DFT results

1. HfZrO4 (HZO) (Pc), La substitutional on Hf (LaHf), atomically ordered alloy: HSE06 (remark: the host may rearrange around La_Hf(+2); shallow levels aren't counted) q_max (most positive stable charge) 2 e